First-principles data

crystal & symmetry & functional & result \\
\hline
S1 Se3 Sn1 W1 & Pm & rVV10 & volume of the conventional unit cell (Z = 1) 147.7 Å³ \\
Tl2TaSBr5 & I4mm & r²SCAN & volume of the conventional unit cell (Z = 2) 557.7 Å³ \\
chalcopyrite-type ZnSiP2 & - & LDA & unit-cell volume (Z = 4) 292.2 Å³ \\
Cs8Sb2S & Immm & r2SCAN+rVV10 & cell volume V 1026 Å³; number of atoms in the cell 22; volume per atom 46.64 Å³ \\
Ag1 Ni15 O48 Sr16 & P1 & r2SCAN+U & cell volume V (80 atoms) 974.4 Å³ \\
In2 S4 Zn1 & P21/m & r2SCAN+rVV10 & conventional cell volume 320.0 Å³; number of atoms in the cell 14 \\
B1 Pt1 Rh2 Sc1 & P4/mmm & r²SCAN & volume of the unit cell 70.72 Å³; number of formula units Z 1 \\
Hf3Ru4Al & R-3m & GGA-PBEsol & cell volume (hexagonal axes) 377.4 Å³; number of atoms in the cell 24 \\
CaCu2O2 & I41/amd & SevenNet-l3i5 (machine-learned potential) & unit cell volume (Z = 4) 269.9 Å³ \\
Ge3 Mn1 Te4 & R3m & r²SCAN & unit cell volume (hexagonal axes, 24 atoms) 643.2 Å³; volume per atom 26.80 Å³ \\
Ag1 Se8 V4 & F-43m & r²SCAN & unit cell volume (Z = 4) 1108 Å³ \\
cubic GeTe & Fm-3m & r²SCAN & volume of the conventional unit cell 213.3 Å³; number of atoms in the cell 8 \\
Zn11Pb & I41/amd & r²SCAN & unit cell volume (48 atoms) 767.0 Å³ \\
O6 Sb1 Sr2 Y1 & Fm-3m & PET-OMAD-S (machine-learned potential) & unit cell volume 570.0 Å³; number of formula units Z 4 \\
Cu1 F6 Sb1 & P-31c & rev-vdW-DF2 & unit cell volume 220.5 Å³; number of atoms in the cell 16 \\
HgCd & P6/mmm & r2SCAN+rVV10 & unit-cell volume 48.50 Å³; number of formula units Z 1 \\
Al1 Ni8 Si2 & Immm & r²SCAN & unit cell volume 242.0 Å³; number of atoms in the cell 22 \\
Au1 Hg4 I2 & I4/mmm & r2SCAN+rVV10 & unit cell volume (Z = 2) 461.7 Å³ \\
Al2 Nb2 Ta1 W3 & C2 & r²SCAN & unit-cell volume 261.3 Å³; number of formula units Z 2; volume per atom 16.33 Å³ \\
B1 La1 Rh4 & P6/mmm & r²SCAN & volume of the unit cell 187.4 Å³; number of formula units Z 2 \\
Al1 Cu1 & P3m1 & MACE-MPA-0 (machine-learned potential) & cell volume V (4 atoms) 55.28 Å³; volume per atom 13.82 Å³ \\
Sn2CGe & P3m1 & PET-MAD-S 1.6 (machine-learned potential) & unit cell volume 87.45 Å³; number of formula units Z 1 \\
Al2 Co1 Fe1 Ir2 Zr2 & P-4m2 & HSE & unit-cell volume 119.5 Å³; number of formula units Z 1; volume per atom 14.94 Å³ \\
P2 S2 Se1 & R-3m & r2SCAN+D3(BJ) & unit cell volume (hexagonal axes) 282.8 Å³; number of atoms in the cell 15 \\